Computed values

r2SCAN+rVV10 with HSE06 band edges run on Sr2SnS4 (space group Ama2), interstitial H, in the growth that favours it most finished: formation energy for E_F in the middle of the band gap = 1.27 eV
r2SCAN with HSE06 band edges run on H-LaBO3 (space group P21/m), Ge on B's site, in the growth that favours it most finished: formation energy for E_F in the middle of the band gap = 1.06 eV
r2SCAN with HSE06 band edges run on moskvinite KNa2O15Si6Y, N_O, 8h site at (0, 0.12, 0.41), under the most favorable growth conditions for the defect (remark: further charges may be stable) finished: formation energy for E_F in the middle of the band gap = 1.76 eV
r2SCAN with HSE06 band edges run on M-type HoO4Ta, Ho_i, defect formation energy minimized over growth conditions finished: formation energy for E_F in the middle of the band gap = 2.58 eV
r2SCAN with HSE06 band edges run on stannite Cu2GeSe4Zn (space group I-42m, #121), v_Zn, defect formation energy minimized over growth conditions (remark: further charges may be stable) finished: formation energy for E_F in the middle of the band gap = 0.88 eV
r2SCAN with HSE06 band edges run on α-O7V2Zn2, F_O, 8f (0.22, 0.42, 0.11), growth conditions giving the lowest defect formation energy finished: formation energy for E_F in the middle of the band gap = -0.02 eV
r2SCAN with HSE06 band edges run on BNa3P2 (space group P2_1/c, #14), Be_B, defect formation energy minimized over growth conditions (remark: further charges may be stable) finished: formation energy for E_F in the middle of the band gap = 0.64 eV
r2SCAN+rVV10 with HSE06 band edges run on S7Sb2Ta2 (space group Imm2, #44), As_S, defect at 4d (0, 0.31, 0.18), synthesis conditions under which it forms most readily finished: formation energy for E_F in the middle of the band gap = 0.29 eV
r2SCAN with HSE06 band edges run on chalcopyrite As2BeGe, Li_Be, defect formation energy minimized over growth conditions finished: formation energy for E_F in the middle of the band gap = 0.61 eV
r2SCAN+rVV10 with HSE06 band edges run on clausthalite (PbSe), Pb_Se, defect formation energy minimized over growth conditions (remark: further charges may be stable) finished: formation energy for E_F in the middle of the band gap = 1.86 eV